{"formula": "Ruddlesden-Popper distrontium titanate", "sg": "No. 139", "xc": "r²SCAN", "Frohlich coupling (hole)": 3.6, "Frohlich coupling (electron)": 2.6}
{"formula": "ilmenite-type CuVO₃", "sg": "No. 148", "xc": "r²SCAN", "Frohlich coupling (hole)": 0.86, "Frohlich coupling (electron)": 0.63}